Calculated properties

With DFT (r2SCAN), we obtain for Sr2Ti3O8 (C2/m) a net moment of 0.00 μB/formula unit.
With DFT (r2SCAN), we obtain for TlCu<sub>2</sub>IBr<sub>2</sub> (Cmcm) a magnetic moment of 0.00 μB/formula unit.
With DFT (r2SCAN), we obtain for Ca<sub>2</sub>Nb<sub>2</sub>O<sub>7</sub> (Cc) a magnetic moment per formula unit of 0.00 μB.
With DFT (r2SCAN), we obtain for SmAuGe (P6<sub>3</sub>mc) (remark: 4f moments left out) a net magnetic moment of 0.00 μB/formula unit.
Calculations on orthorhombic NaTaO3 (Pnma) with DFT (r2SCAN) yield a magnetic moment of 0.00 μB per formula unit.
Calculations on Ti<sub>6</sub>Fe<sub>5</sub>Rh (Cmmm) with DFT (r2SCAN) yield a total spin moment of 1.21 μB per formula unit.
With r²SCAN+rVV10, we obtain for KAuS<sub>2</sub> (P4/mbm) a total magnetic moment per formula unit of 0.00 μB.
Calculations on Al3SbO6 (P-3) with r²SCAN+rVV10 yield a magnetic moment of 0.00 μB per formula unit.
Calculations on UNpMnFe (F-43m) with DFT (r2SCAN) yield a net moment per formula unit of 0.01 μB.
With DFT (r2SCAN), we obtain for RhTiVO<sub>6</sub> (P2<sub>1</sub>) a magnetic moment of 0.00 μB/formula unit.
Calculations on Ru<sub>2</sub>TeO<sub>6</sub> (P4<sub>2</sub>/mnm) with DFT (r2SCAN) yield a total spin moment of 0.00 μB per formula unit.
Calculations on CrTi<sub>2</sub>NbN<sub>4</sub> (C2/m) with DFT (r2SCAN) (remark: another spin order may be lower) yield a total spin moment of 2.07 μB/formula unit.
With r²SCAN+U, we obtain for NiFeO(PO<sub>4</sub>) (Pnma) a total magnetic moment per formula unit of 0.00 μB.
Calculations on Hf<sub>6</sub>RuSb<sub>2</sub> (P-62m) with DFT (r2SCAN) yield a total magnetic moment per formula unit of 0.00 μB.
With PBEsol+SOC, we obtain for CsCrSe<sub>2</sub> (R-3m) (remark: other calculations of this phase find no net moment) a M<sub>tot</sub> of 3.00 μB per formula unit.
Calculations on Sr<sub>3</sub>Gd(BO<sub>3</sub>)<sub>3</sub> (R-3) with hybrid DFT (HSE06) (remark: the magnetic order is undecided) yield a net magnetic moment per f.u. of 0.00 μB.
With DFT-PBEsol, we obtain for FeCo2Ga3 (P4/mmm) a net magnetic moment of 0.16 μB per formula unit.
With r²SCAN+U, we obtain for ZnFe<sub>2</sub>O<sub>4</sub> (R3m) a total magnetic moment of 5.00 μB per formula unit.
With SOGGA, we obtain for Ti<sub>4</sub>CoPt (P4/mmm) a magnetic moment of 0.43 μB/formula unit.
With hybrid DFT (HSE06), we obtain for Li<sub>2</sub>GeIrO<sub>6</sub> (Pnn2) a magnetic moment of 0.00 μB/formula unit.
Calculations on NiVF<sub>8</sub> (Pc) with r²SCAN+U (remark: the magnetic order is undecided) yield a M<sub>tot</sub> of 1.0 μB per formula unit.
Calculations on Fe<sub>4</sub>CuZn<sub>4</sub> (I4/mmm) with DFT (r2SCAN) yield a total magnetic moment of 10.37 μB/formula unit.
Calculations on Mn<sub>3</sub>SO<sub>8</sub> (P2) with DFT (r2SCAN) (remark: not the ground state) yield a net moment per formula unit of 11.00 μB.
With hybrid DFT (HSE06), we obtain for monoclinic Co<sub>3</sub>Se<sub>4</sub> (remark: other calculations of this phase find no net moment) a magnetic moment per formula unit of 1.18 μB.